Within r2SCAN+rVV10 with HSE06 band edges, N on Se's site in TeSe [P1] (site 1a at 0.73 0.77 0.84) is found to have a transition level ε(0/+) measured from the VBM of 0.04 eV, a transition level ε(0/+) measured down from the CBM of 0.98 eV, a transition level ε(−/0) measured from the VBM of 0.30 eV and a transition level ε(−/0) measured down from the CBM of 0.72 eV.
Within HSE06, tungsten-site niobium in ordered W0.5Mo0.5S2 [Amm2, no. 38] is found to have a transition level ε(−/0) measured from the VBM of 0.10 eV and a transition level ε(−/0) measured down from the CBM of 1.43 eV.
A silicon antisite on the copper site in Cu2HgSiSe4 [Pmn21, no. 31] was studied in r2SCAN with HSE06 band edges (remark: further charges may be stable), where its transition level ε(+/3+) measured from the VBM equals 0.27 eV and its transition level ε(+/3+) measured down from the CBM equals 0.77 eV.
An oxygen self-interstitial in monoclinic lanthanum orthotantalate [P21/c, no. 14] was studied in HSE06 (remark: further charges may be stable), where its transition level ε(2+/4+) measured from the VBM equals 0.66 eV, its transition level ε(2+/4+) measured down from the CBM equals 4.37 eV, its transition level ε(0/2+) measured from the VBM equals 1.01 eV, its transition level ε(0/2+) measured down from the CBM equals 4.02 eV, its transition level ε(2−/0) measured from the VBM equals 2.67 eV and its transition level ε(2−/0) measured down from the CBM equals 2.36 eV.
Within HSE06, phosphorus-site oxygen in CdSbP [C2, no. 5] is found to have a transition level ε(0/+) measured from the VBM of 0.71 eV and a transition level ε(0/+) measured down from the CBM of 0.00 eV.
Vanadium-site silicon in AlV3O9 [C2/c, no. 15] (4e site (0, 0.49, 0.25)) was studied in HSE06 (remark: further charges may be stable), where its transition level ε(−/0) measured from the VBM equals 1.42 eV and its transition level ε(−/0) measured down from the CBM equals 2.48 eV.
Ge on Si's site next to O on N's site in beta-Si3N4 [P63/m] was studied in HSE06 (remark: the host may rearrange around Ge_Si–O_N(-3); some electrons of Ge_Si–O_N(-3) may be the host's own), where its transition level ε(3−/−) measured from the VBM equals 5.64 eV and its transition level ε(3−/−) measured down from the CBM equals 0.14 eV.
Sulfur-site bromine in Ag7PS6 [P213, no. 198] (Wyckoff position 4a (0.97, 0.97, 0.97)) was studied in HSE06 (remark: further charges may be stable), where its transition level ε(−/+) measured from the VBM equals 1.93 eV and its transition level ε(−/+) measured down from the CBM equals 0.04 eV.